DFT results

| Crystal | Space group | Theory | Spin-splitting energy ΔE (VB) [meV] | Spin-splitting coefficient αVB [eV Å] | Conduction-band spin splitting Δc [meV] | Conduction-band spin-splitting coefficient α [eV Å] |
|---|---|---|---|---|---|---|
| Ca3AlN3 | P63/m | r2SCAN + spin-orbit coupling | 0.00 | 0.00 | 0.00 | 0.00 |
| PbTcO4Cl | C2/m | r2SCAN + spin-orbit coupling | 0.00 | 0.00 | 0.00 | 0.00 |